Calculated properties

## rock-salt TiC, substitutional F impurity at the C site (F_C), 1 of 27 replaced
r2SCAN+SOC results
density of states within about 0.4 eV of the Fermi energy: 0.184 states/eV per atom

## strontium copper antimonide SrCuSb in P6₃/mmc, native Cu interstitial (Cuᵢ), in the growth regime where the defect forms most readily
r2SCAN+rVV10 with HSE06 band edges results
ΔE_f(q = +1) with the Fermi energy at the VBM: 1.96 eV
ΔE_f(q = 0) with the Fermi energy at the VBM: 2.15 eV
ΔE_f(q = -1) with the Fermi energy at the VBM: 2.65 eV

## magnesium indium tin arsenide MgIn₂SnAs₄ in I-42m, Mg vacancy (V_Mg)
r2SCAN+rVV10 with HSE06 band edges results
remark: further charges may be stable
E(2-/2+) - E_VBM: 0.32 eV
E_CBM - E(2-/2+): 0.60 eV

## Ba-Au-In compound BaAu₃In₃ in Pmmn, (121) face
DFT (r2SCAN) results
r²SCAN adsorption energy E_ads of molecularly adsorbed NH₃: -0.75 eV

## perovskite CaHfO₃, temperature: 300, mass of: Hf, mass: 69.7
Boltzmann equation in r2SCAN, with Hf's mass set to 69.7 results
off-diagonal share of the phonon thermal conductivity at 300 K from r2SCAN Boltzmann transport with one atomic species assigned a different mass: 12.64 %
four-phonon scattering fraction for heat-carrying modes at 300 K from the Boltzmann transport equation with r2SCAN and an altered atomic mass for one element: 13.5 %
mean free path above which phonons carry half of the heat at 300 K (Boltzmann transport equation, r²SCAN, altered mass for one element): 23.7 nm
r2SCAN phonon thermal conductivity in the a direction at 300 K from Boltzmann transport theory with one element's mass artificially altered: 5.20 W/(m·K)
r2SCAN lattice thermal conductivity κ_lat in the b direction at 300 K from the Boltzmann transport equation with one element's mass altered: 5.98 W/(m·K)
r²SCAN Boltzmann transport lattice thermal conductivity κ_lat along c at 300 K with an artificial mass for one element: 5.89 W/(m·K)

## titanium gallium carbide Ti₃GaC in C2/m, substitutional Mg impurity at the Ti site (Mg_Ti) (next to 1 C), 1 of 18 replaced
DFT (r2SCAN) results
density of states within about 0.4 eV of the Fermi energy: 0.663 states/eV per atom

## V2W2Al in C2/m
DFT (r2SCAN) results
atomic volume: 14.7 Å3/atom

## MgSiO3 post-perovskite in Cmcm
DFT (r2SCAN) results
low-frequency dielectric constant: 14.0
measured: MgSiO3 (enstatite, Pbca): static permittivity = 8.23 (natural mineral)

## Ti-Ru compound Ti₄Ru in I4/m
PET-MAD-S 1.6 (machine-learned potential) results
min. optical phonon freq. at Γ (imag. as negative): 125.2 1/cm

## uranium hafnium carbide UHf₃C₄ in P4/nmm, (001) face
RPBE results
ΔE_ads of undissociated N₂ at the RPBE level: -0.17 eV

## HoBi2O4Br in P4/mmm, at 600 K
DFT (r2SCAN) results
frequency below which phonons contribute 50% of κ_L in 100 nm grains: 64 1/cm
frequency below which phonons contribute 90% of κ_L in 100 nm grains: 330 1/cm

## rhombohedral LaFeO₃ in R-3c, pressure: 7.5 GPa
PBEsol+DMFT results
largest long-lived d-shell local moment in the paramagnetic state: 4.591 μB
instantaneous d-shell moment (maximum over sites): 4.628 μB

## SrCa2Ga2As4 in C2/m
DFT (r2SCAN) results
formation energy: -0.98 eV/atom

## LiYS2 in I41/amd
DFT (PBEsol) results
low-frequency dielectric constant: 20.3

## Hg₂TeS in I-42d
r2SCAN+rVV10 results
absorptive part of the interband relative permittivity at 3 eV: 7.1
absorptive part of the interband relative permittivity at 5 eV: 9.5

## MgPb2Zn3Te6 in Pmm2
DFT (r2SCAN) results
m_e*: 0.32 m_e

## sarcopside-type Mg₃(PO₄)₂
DFT (r2SCAN) results
root-mean-square displacement of Mg along one axis at 298 K: 0.077 Å
root-mean-square displacement of P along one axis at 298 K: 0.063 Å
root-mean-square displacement of O along one axis at 298 K: 0.080 Å

## titanium nickel germanide TiNiGe in P-6m2
hybrid DFT (HSE06) results
min. optical phonon freq. at Γ (imag. as negative): 119.8 1/cm

## Ba(AsF₆)₂ in P1
DFT (r2SCAN) results
remark: signs depend on the cell's orientation
nonlinear optical coefficient d13: -0.01 pm/V
nonlinear optical coefficient d11: -0.01 pm/V
nonlinear optical coefficient d31: -0.01 pm/V
nonlinear optical coefficient d12: 0.00 pm/V

## scandium indium gallium nitride Sc₃In₂GaN₆ in P2/m
PET-OMAD-S (machine-learned potential) results
atomic volume: 11.4 Å3/atom

## Ti2Pt2AlSb in I-42d
DFT (r2SCAN) results
remark: signs depend on the cell's orientation
electronic EO coefficient r63^el: 0.89 pm/V
electronic EO coefficient r41^el: 0.89 pm/V

## La-Sc-Ru compound LaSc₅Ru₆ in Immm
DFT (r2SCAN) results
La 5d projected DOS at the Fermi level (states/eV per La atom): 0.33
La 4f projected DOS at the Fermi level (states/eV per La atom): 0.043
Sc 3d projected DOS at the Fermi level (states/eV per Sc atom): 0.29
Ru 4d projected DOS at the Fermi level (states/eV per Ru atom): 0.46

## Mn-Rh-Ga compound MnRh₆Ga in P4/mmm
DFT (r2SCAN) results
maximum integrated spin magnetization within an atomic sphere: 3.61 μB

## barium chromium titanium oxide Ba₃CrTi₂O₉ in C2/m
r2SCAN+U results
critical temperature for antiferromagnetic order: 24 K
MFA critical temperature T_c: 41 K
Curie-Weiss temperature θ_CW: -36 K
spin wave (SW) bandwidth W_SW: 11 meV
highest magnon speed: 7.1 km/s
velocity of the slowest spin waves: 1.5 km/s